According to r²SCAN, DyCoO3 in R-3c has a mass density of 8.89 g/cc and a formation energy with respect to competing phases of 47 meV per atom. According to r²SCAN, SrMnIrSi2 in I-4m2 has a compression modulus of 86 GPa.